Calculated properties

Within PET-OMat-S (machine-learned potential), CaSn2SrZn2 (P-3m1) is found to have a unit cell volume (6 atoms) of 160.1 Å³ and a volume per atom of 26.69 Å³. Al2Co5Nb4Ni (Amm2) was studied in HSE06, where its unit cell volume (Z = 2) equals 309.6 Å³.